Simulation summary

With GGA-PBEsol, we obtain for Au2 F2 S1 Se1 Sr2 [P4mm] a calculated E$_g$ (direct) of 0.286 eV. As measured, MgSe (zincblende, F-43m) has a band gap of 4.0 eV. Calculations on NiAs-type magnesium selenide [P6$_3$/mmc] with WC yield a calculated E$_g$ (direct) of 2.312 eV. Calculations on Au1 Ca1 Ge1 Na1 S4 [C2] (-4.5% biaxial strain in the (010) plane, other dimensions held) with GLLB-SC yield a calculated E$_g$ (direct) of 3.051 eV. With RS-DDH, we obtain for C$_6$H$_4$Br$_2$S [P2$_1$/c] (at 1 GPa) a calculated E$_g$ (direct) of 4.315 eV.